[HSEsol] MgBe2P2 in P-3m1: net magnetization = 0.0 Bohr magnetons per atom
[DFT-r2SCAN] Y5Pb3 in P63/mcm, #193: net magnetization = 0.1 Bohr magnetons per atom
[r2SCAN+U] CaLaV2O6 in P21, #4: net magnetization = 0.0 Bohr magnetons per atom
[DFT-r2SCAN] BaPd2P2 in P4/mmm, #123: net magnetization = 0.0 Bohr magnetons per atom
[r2SCAN+rVV10] celestine (SrSO4) in Pnma: net magnetization = 0.0 Bohr magnetons per atom
[r2SCAN+rVV10] KMgSb in P4/nmm, #129: net magnetization = 0.0 Bohr magnetons per atom
[DFT-PBE] NdScSe3 in Pnma, #62 (remark: 4f moments left out): net magnetization = 0.0 Bohr magnetons per atom
[DFT-PBE] HfCoGa in Pnma, #62: net magnetization = 0.0 Bohr magnetons per atom
[DFT-r2SCAN] CuAuSn in Pnma: net magnetization = 0.0 Bohr magnetons per atom
[DFT-r2SCAN] Li3Ti2V2O8 in C2/m, #12: net magnetization = 0.0 Bohr magnetons per atom
[DFT-r2SCAN] UReB2 in Pnma: net magnetization = 0.0 Bohr magnetons per atom
[r2SCAN+rVV10] Cs4AgSnBi2 in Pma2, #28: net magnetization = 0.0 Bohr magnetons per atom
[DFT-r2SCAN] Zr4SBr2 in R3m, #160: net magnetization = 0.0 Bohr magnetons per atom
[DFT-r2SCAN] Cs2SiCl4 in Cm, #8: net magnetization = 0.0 Bohr magnetons per atom
[DFT-r2SCAN] Ca3SbN in Pm-3m, #221: net magnetization = 0.0 Bohr magnetons per atom
[r2SCAN+rVV10] RbNa2BP2 in I4/mmm: net magnetization = 0.0 Bohr magnetons per atom
[DFT-r2SCAN] RbClF2 in R-3m, #166: net magnetization = 0.0 Bohr magnetons per atom
[DFT-r2SCAN] Zr3Te4S in R-3m, #166: net magnetization = 0.0 Bohr magnetons per atom
[DFT-r2SCAN] CaZrAsN in P4/nmm, #129: net magnetization = 0.0 Bohr magnetons per atom
[r2SCAN+rVV10] TlLaSe3 in Pmmn, #59: net magnetization = 0.0 Bohr magnetons per atom
[DFT-r2SCAN] KNbO2(OH)2 in Ama2, #40: net magnetization = 0.0 Bohr magnetons per atom
[DFT-r2SCAN] HfMnAs in Pnma, #62: net magnetization = 0.0 Bohr magnetons per atom
[DFT-r2SCAN] quadruple perovskite SrCu3Fe4O12: net magnetization = 0.7 Bohr magnetons per atom
[DFT-r2SCAN] URuIr2 in P4/mmm: net magnetization = 0.0 Bohr magnetons per atom
[r2SCAN+rVV10] CoCr2Se4 in C2/m: net magnetization = 0.0 Bohr magnetons per atom
[DFT-PBE] TaIrSi in Pnma: net magnetization = 0.0 Bohr magnetons per atom
[DFT-r2SCAN] Bi2(CO3)2(SO4) in P-421m, #113: net magnetization = 0.0 Bohr magnetons per atom
[r2SCAN+rVV10] Fr2CeI4Br2 in C2/m: net magnetization = 0.0 Bohr magnetons per atom
[DFT-r2SCAN] WC in R-3m, #166: net magnetization = 0.0 Bohr magnetons per atom
[DFT-r2SCAN] Sc3Sn in Pm-3n, #223 (remark: the magnetic order is undecided): net magnetization = 0.2 Bohr magnetons per atom
[DFT-r2SCAN] Zr2Co2PbTe in I-42d, #122: net magnetization = 0.0 Bohr magnetons per atom
[r2SCAN+rVV10] Fe2O3(OH) in P-1: net magnetization = 0.0 Bohr magnetons per atom